According to r²SCAN, tetragonal BaO6Ta2 (P4/mmm, no. 123) has a field gradient Vzz (Ba) of -0.22 ×10²¹ V/m², a field gradient's asymmetry (Ba) of 0.00, a quadrupole coupling size (Ba) of 1.25 MHz, a highest NQR line (Ba) of 0.624 MHz, a field gradient Vzz (Ta) of 4.38 ×10²¹ V/m² and a field gradient's asymmetry (Ta) of 0.00.
According to r²SCANh, monoclinic CuMn6O24P7 (P2_1/m, no. 11) has a formation energy of -2.33 eV/atom.
At the SCAN level, PbGaF7 (Imma) shows a density of 4.81 g/cm³.
At the r²SCAN+rVV10 with HSE06 band edges level, S on O's site in C6H5K2NaO7 (P-1) (site 2i at 0.41 0.09 0.2, in equilibrium with the phases into which the crystal would decompose) (remark: further charges may be stable) shows a formation energy with Fermi level at valence band top (charge 0) of 1.08 eV.